DFT results

## HfTiFe3Ga (space group R3m, rhombohedral)
r2SCAN results
E_f: -0.31 eV per atom

## Ta3Cr5 (space group P4/mmm, tetragonal), lattice parameters set to V3Cr5 values
r2SCAN results
electronic DOS in a window of about ±0.2 eV centered on the Fermi energy: 0.513 states/eV per atom

## RuInI6 (space group C2, monoclinic), sheet, layer number N = 1
PBEsol+SOC results
total magnetic moment per atom: 0.12 μ_B/atom

## CaFeNiAs2 (space group I-4m2)
r2SCAN results
average partial charge on calcium by Bader partitioning: 1.44 e
average partial charge on iron by Bader partitioning: 0.44 e
average partial charge on nickel by Bader partitioning: -0.07 e
average partial charge on arsenic by Bader partitioning: -0.91 e